DFT results

Q: What does r2SCAN give for Mg2Pd3Pt (space group Cmmm)?
A: The stiffness coefficient c11 is 189 GPa, the stiffness coefficient c12 is 113 GPa, the stiffness coefficient c13 is 126 GPa, the stiffness coefficient c22 is 181 GPa, the stiffness coefficient c23 is 117 GPa and the stiffness coefficient c33 is 166 GPa.